| Compound | Symmetry | Theory | Unit cell volume [Å³] | Number of atoms in the cell |
|---|---|---|---|---|
| Sr2PbSnO6 | C2/m | PBE+D3(BJ) | 289.4 | 20 |